Compound	Space group	Theory	Magnetic moment per formula unit [μB]
NaTlCl₄	P4/nbm	DFT (r2SCAN)	0.00